Simulation summary

[rVV10] Pt5Se7Te3 (Cm): cell volume = 693.5 Å³, number of atoms in the cell = 30, volume per atom = 23.12 Å³
[r2SCAN meta-GGA] Ti-Nb-In-Sn compound Ti2Nb10InSn3 (Pmmm): cell volume = 297.0 Å³, number of atoms in the cell = 16